First-principles data

- orthorhombic SrCaMgAs2 (Cmc2_1): r2SCAN mass density 3.761 g/cc, mean NN distance 2.811 Å, lattice parameter along the a axis 4.385 Å, unit cell dimension b 17.03 Å, unit-cell edge length c 7.140 Å, mean As–neighbor distance (6 nearest neighbors) 2.950 Å